DFT results

FeNi (space group R-3m) was studied in LDA (VWN), where its net magnetic moment equals 2.93 μB per formula unit.

Within r²SCANh, Mg<sub>8</sub>Zn<sub>7</sub>SnSi<sub>16</sub>As<sub>32</sub> (space group I-4) is found to have a net moment of 0.00 μB per formula unit.

Within r²SCAN, caesium tetrafluoroberyllate (space group Pnma) is found to have a magnetic moment of 0.00 μB/formula unit.

HgNiC2O6 (space group R-3) was studied in r²SCAN (remark: another spin order may be lower), where its net moment equals 2.0 μB per formula unit.

Li<sub>2</sub>ZrWO<sub>6</sub> (space group R3) was studied in r²SCAN, where its magnetic moment equals 0.00 μB/formula unit.

Within mBJ, LiCo<sub>2</sub>GaO<sub>4</sub> (space group I-42m) (remark: not the ground state) is found to have a magnetic moment of 6.0 μB per formula unit.

Zr<sub>2</sub>Nb<sub>2</sub>In (space group P4/nmm) was studied in GGA-PBEsol, where its magnetic moment equals 0.00 μB/formula unit.

Within r²SCAN, NiAl(BO<sub>3</sub>)(CO<sub>3</sub>) (space group R-3) (remark: the magnetic order is undecided) is found to have a total spin moment of 0.00 μB per formula unit.

ErLa<sub>2</sub>O<sub>4</sub>Cl (space group P4/mmm) was studied in r²SCAN (remark: not the ground state), where its total spin moment per formula unit equals 3.00 μB.

BiAsO<sub>3</sub> (space group P2<sub>1</sub>/m) was studied in HSE06, where its magnetic moment per formula unit equals 0.00 μB.

Within r²SCAN+rVV10, Ga(OH)F2 (space group P1) is found to have a total magnetic moment of 0.00 μB/formula unit.

Within r²SCAN, LuPdSn (space group F-43m) is found to have a net magnetic moment of 0.00 μB per formula unit.

Fe<sub>2</sub>HfO<sub>4</sub> (space group Fd-3m) was studied in r²SCAN (remark: another spin order may be lower), where its magnetic moment equals 8.00 μB per formula unit.

La3Cu3P4 (space group R-3m) was studied in r²SCAN, where its net magnetic moment per formula unit equals 0.00 μB.

Within r²SCAN+rVV10, Sb<sub>3</sub>C<sub>16</sub>F<sub>9</sub> (space group P3) is found to have a magnetic moment of 0.00 μB per formula unit.

Within r²SCAN, Bi<sub>2</sub>S<sub>5</sub> (space group C2) is found to have a magnetic moment of 0.00 μB/formula unit.

Within r²SCAN+rVV10, Co<sub>2</sub>Au<sub>3</sub>In<sub>3</sub> (space group P3m1) (remark: another spin order may be lower) is found to have a magnetic moment of 3.36 μB/formula unit.

calcium cyanate (space group R3c) was studied in r²SCAN, where its total spin moment equals 0.00 μB per formula unit.

Within HISS, W<sub>2</sub>Mo<sub>5</sub>Co (space group Pmmm) (remark: another spin order may be lower) is found to have a net magnetic moment of 2.72 μB per formula unit.

Within r²SCAN, cubic perovskite potassium bismuthate (space group Pm-3m) is found to have a magnetic moment of 0.00 μB/formula unit.

pseudobrookite-type ferrous dititanate was studied in r²SCAN, where its net moment per formula unit equals 0.00 μB.

Within r²SCAN, VNbO<sub>4</sub> (space group Cmmm) (remark: other calculations of this phase find no net moment) is found to have a net magnetic moment of 1.94 μB per formula unit.

Cr<sub>5</sub>Mn (space group Cmmm) was studied in GGA-PBEsol, where its total magnetic moment equals 0.15 μB per formula unit.

Within r²SCAN, ScMoAl (space group Pnma) is found to have a total spin moment of 0.00 μB per formula unit.

NaSnN (space group P6<sub>3</sub>mc) was studied in r²SCANh, where its magnetic moment equals 0.00 μB/formula unit.

Ti4AgIn (space group Cmmm) was studied in r²SCAN, where its total spin moment equals 0.00 μB per formula unit.

CsNiHfF<sub>7</sub> (space group Cmcm) was studied in PBE+U (remark: another spin order may be lower), where its magnetic moment equals 2.0 μB/formula unit.

GaTeCl (space group Pnnm) was studied in r²SCAN, where its net magnetic moment per formula unit equals 0.00 μB.

Within r²SCAN+U, NiWSiO6 (space group P312) is found to have a magnetic moment per formula unit of 0.00 μB.

Within BLYP, GdPd<sub>3</sub> (space group Pm-3m) (remark: in its own antiferromagnetic order) is found to have a total magnetic moment per formula unit of 0.00 μB.

Within r²SCAN, CuGa5O8 (space group F-43m) is found to have a magnetic moment of 0.00 μB per formula unit.

Au<sub>5</sub>HgSi (space group P4/mmm) was studied in r²SCAN, where its magnetic moment equals 0.00 μB/formula unit.